Simulation summary

Compound & Symmetry & Theory & Result \\
\hline
Pr(ClO3)3·2H2O & P212121 & r2SCAN+rVV10 & valence-band effective DOS at 300 K 1.8e+21 cm^-3; valence-band separation E_v1 − E_v2 0.00 eV \\
monoclinic Pr4K2O2Cl9 & P21/m, monoclinic & r2SCAN+rVV10 & valence-band effective DOS at 300 K 1.5e+20 cm^-3; energy separation to the next valence band of the same spin 0.00 eV \\
triclinic C18H18N8NiO2 & P-1, triclinic & r2SCAN+rVV10 & valence-band effective DOS at 300 K 6.1e+20 cm^-3; energy separation to the next valence band of the same spin 0.37 eV; ΔE to VB top of opposite spin 0.38 eV \\
tetragonal RhCs2Cl2F4 & I4/mmm, tetragonal & r²SCAN & valence-band effective DOS at 300 K 2.5e+20 cm^-3; energy separation to the next valence band of the same spin 0.00 eV; ΔE to VB top of opposite spin 0.21 eV \\
tetragonal V2PaErO8 & I-4, tetragonal & r²SCAN & valence-band effective DOS at 300 K 1.1e+20 cm^-3; energy separation to the next valence band of the same spin 0.23 eV; ΔE to VB top of opposite spin 2.55 eV \\
orthorhombic CrSrKO4 & Pnma, orthorhombic & r2SCAN+U & valence-band effective DOS at 300 K 1e+20 cm^-3; energy separation to the next valence band of the same spin 0.00 eV; ΔE to VB top of opposite spin 2.41 eV \\
rhombohedral CeNaS2 & R-3m, rhombohedral & r²SCAN & valence-band effective DOS at 300 K 2.6e+21 cm^-3; energy separation to the next valence band of the same spin 2.07 eV; ΔE to VB top of opposite spin 2.05 eV \\
monoclinic Zn3AgF8 & Cm, monoclinic & r²SCAN & valence-band effective DOS at 300 K 2.7e+20 cm^-3; energy separation to the next valence band of the same spin 0.11 eV; ΔE to VB top of opposite spin 0.02 eV \\
UOICl & R3m & r2SCAN+rVV10 & valence-band effective DOS at 300 K 1.5e+20 cm^-3; energy separation to the next valence band of the same spin 0.03 eV; ΔE to VB top of opposite spin 0.47 eV \\
rhombohedral VUBa2O6 & R-3m, rhombohedral & r2SCAN+U & valence-band effective DOS at 300 K 1.1e+20 cm^-3; energy separation to the next valence band of the same spin 0.32 eV; ΔE to VB top of opposite spin 2.02 eV \\
monoclinic NiZr4P6O24 & Pc, monoclinic & r2SCAN+U & valence-band effective DOS at 300 K 1.4e+21 cm^-3; energy separation to the next valence band of the same spin 0.00 eV; ΔE to VB top of opposite spin 0.00 eV \\
Cs2KCmCl6 & Fm-3m & r2SCAN+rVV10 & valence-band effective DOS at 300 K 3.2e+20 cm^-3; energy separation to the next valence band of the same spin 0.00 eV; ΔE to VB top of opposite spin 0.66 eV \\
trigonal NbNaKBr6 & P-31c, trigonal & r2SCAN+rVV10 & valence-band effective DOS at 300 K 8e+19 cm^-3; energy separation to the next valence band of the same spin 0.00 eV; ΔE to VB top of opposite spin 1.81 eV \\
monoclinic BaEuCN2Br2 & Cm, monoclinic & r²SCAN & valence-band effective DOS at 300 K 1.5e+21 cm^-3; energy separation to the next valence band of the same spin 0.01 eV \\
monoclinic MnCuBi2O6 & C2, monoclinic & r2SCAN+U & valence-band effective DOS at 300 K 1.4e+20 cm^-3; energy separation to the next valence band of the same spin 0.09 eV; ΔE to VB top of opposite spin 0.02 eV \\
cubic Mn3Cr4CmO12 & Im-3, cubic & r2SCAN+U & valence-band effective DOS at 300 K 1.4e+20 cm^-3; energy separation to the next valence band of the same spin 0.06 eV; ΔE to VB top of opposite spin 0.94 eV \\